First-principles data

r²SCAN+rVV10 gives Te₂S in P3₁ a unit cell volume (Z = 3) of 284.5 Å³. r2SCAN meta-GGA gives alphaII-VO(PO₄) a unit cell volume (14 atoms) of 159.5 Å³.